Simulation summary

TiZrCa2O6 [#123]
functional: TASK
calculated band gap: 2.59 eV

calcite-type GaBO3 [#167], start: r²SCAN
functional: GW (G₀W₀@r2SCAN)
calculated band gap: 7.26 eV

FeLaGe2 [#65]
functional: r2SCAN
calculated band gap: 0.00 eV

Sr2InReO6 [P21/c], (010) surface, 8.6 Å film
functional: r2SCAN
calculated band gap: 0.44 eV

HfV2O7 [Pa-3]
functional: HSE06
calculated band gap: 4.24 eV

AlSn2MgSr [#119]
functional: HSE12
calculated band gap: 0.00 eV

Ti5TaO12 [C2/m]
functional: GW (G₀W₀@HSE06)
calculated band gap: 1.00 eV

In7N3Sb4 [#146]
functional: HSE06
calculated band gap: 0.00 eV

GaIn3P2Sb2 [#160], (0001)-plane biaxial strain: +3.6%, cell clamped out of plane
functional: r2SCAN
calculated band gap: 0.00 eV

K2BaMoWO8 [R3m]
functional: TPSS
calculated band gap: 4.92 eV

Pd3Mg [#59]
functional: r2SCAN
calculated band gap: 0.00 eV

VGeO4 [#82]
functional: LDA
calculated band gap: 0.00 eV